Computed values

r2SCAN + SOC predicts that holes in the valence band of Li3VO4·8H2O (P1) (remark: The holes are so heavy that they may hop rather than move in bands, which the calculation assumes) has a thermoelectric power at room temperature and a carrier density of 1e+18 cm⁻³ of 788 uV/K, a thermoelectric power at room temperature and a carrier density of 1e+19 cm⁻³ of 590 uV/K, a thermoelectric power at room temperature and a carrier density of 1e+20 cm⁻³ of 392 uV/K and a thermoelectric power at room temperature and a carrier density of 1e+21 cm⁻³ of 196 uV/K.
HSE06 + SOC gives holes in ZrOTe (P4/nmm) a thermoelectric power at room temperature and a carrier density of 1e+18 cm⁻³ of 410 uV/K, a thermoelectric power at room temperature and a carrier density of 1e+19 cm⁻³ of 222 uV/K, a thermoelectric power at room temperature and a carrier density of 1e+20 cm⁻³ of 105 uV/K and a thermoelectric power at room temperature and a carrier density of 1e+21 cm⁻³ of 50 uV/K.